{"compound": "MnICl", "space_group": "P2₁/m", "method": "r²SCAN+U+rVV10", "total magnetic moment per formula unit [μB]": 0.00}
{"compound": "Cs3Fe4S6", "space_group": "P-1", "method": "r²SCAN", "net moment per formula unit [μB]": 0.00}
{"compound": "WSi₂N₄", "space_group": "P6₃/mmc", "method": "HSE", "magnetic moment per formula unit [μB]": 0.00}
{"compound": "Ni₁₆SnSi₁₅O₄₈", "space_group": "P1", "method": "r²SCAN+U", "total magnetic moment [μB/formula unit]": 0.00}
{"compound": "GeSi₂Se₆", "space_group": "C2/c", "method": "HSEsol", "magnetic moment [μB per formula unit]": 0.00}
{"compound": "Co₅SiB₂", "space_group": "I4/mcm", "method": "r²SCAN", "remark": "the magnetic order is undecided", "net moment [μB/formula unit]": 5.45}
{"compound": "BaSrAl6", "space_group": "Amm2", "method": "BEEF-vdW", "total magnetic moment per formula unit [μB]": 0.00}
{"compound": "CrTi₂SiC₄", "space_group": "P3m1", "method": "HSE", "remark": "another spin order may be lower", "M_tot per f.u. [μ_B]": 2.0}
{"compound": "CrRu₃Si₂", "space_group": "P-3m1", "method": "r²SCAN", "magnetic moment [μB/formula unit]": 0.00}
{"compound": "ZnCoTe2", "space_group": "P-4m2", "method": "r²SCAN+rVV10", "total magnetic moment [μB/formula unit]": 0.00}
{"compound": "CaMgNp₂O₈", "space_group": "Cmmm", "method": "r²SCAN", "net magnetic moment [μB/formula unit]": 0.00}
{"compound": "Fe7Ru", "space_group": "Im-3m", "method": "GGA-PBEsol", "remark": "another spin order may be lower", "total spin moment per formula unit [μB]": 16.84}
{"compound": "NdAu₂Si₂", "space_group": "I4/mmm", "method": "r²SCAN", "remark": "4f moments left out", "total spin moment [μB/formula unit]": 0.00}
{"compound": "Sr₂ZrRuO₆", "space_group": "Pmna", "method": "optB86b-vdW", "remark": "another spin order may be lower", "magnetic moment per formula unit [μB]": 1.98}
{"compound": "TiSn₇O₁₆", "space_group": "C2", "method": "r²SCAN+rVV10", "net moment per formula unit [μB]": 0.00}
{"compound": "BaMgMo₂O₈", "space_group": "P-3m1", "method": "r²SCAN", "net moment [μB/formula unit]": 0.00}